First-principles data

Zn0.5Mn0.5Se in #216, random-alloy phase by HSE06 hybrid DFT -> calculated band gap 2.69 eV